First-principles data

crystal; space group; functional; result
BaZn(SeO4)2; No. 148; DFT-r2SCAN; "Frohlich constant for electrons 2.95; electron polaron binding energy 121 meV; conduction-band polaron mass 0.92 m0; mean polar LO phonon energy 39 meV"
Ca3Ga2N4; No. 15; DFT-r2SCAN; "Frohlich constant for electrons 0.972; electron polaron binding energy 61 meV; conduction-band polaron mass 0.33 m0; dimensionless Fröhlich hole–phonon coupling constant 1.64; h⁺ polaron binding energy 107 meV; m* (hole polaron) 1.1 m0"
ScAlCO; R-3m; DFT-r2SCAN; "Frohlich constant for electrons 0.898; electron polaron binding energy 70 meV; conduction-band polaron mass 0.62 m0; dimensionless Fröhlich hole–phonon coupling constant 0.941; h⁺ polaron binding energy 74 meV; m* (hole polaron) 0.77 m0"
GaAlSb2; I-42d; r2SCAN+rVV10 and r2SCAN; "Frohlich constant for electrons 0.070; electron polaron binding energy 2.2 meV; dimensionless Fröhlich hole–phonon coupling constant 0.092; h⁺ polaron binding energy 3.0 meV; mean polar LO phonon energy 32 meV"